| Crystal | Symmetry | Method | Result |
|---|---|---|---|
| Hg₃(SeO₄)(TeO₃)₂ | P2₁ | r2SCAN+rVV10 | nearest neighbours (Se–O) 1.65 Å; nearest neighbours (Te–O) 1.88 Å; nearest neighbours (Hg–O) 2.05 Å |
| Ca₆N₃I₂Br | P3̄m1 | DD-RSH-CAM with spin-orbit coupling | computed band gap 3.8 eV |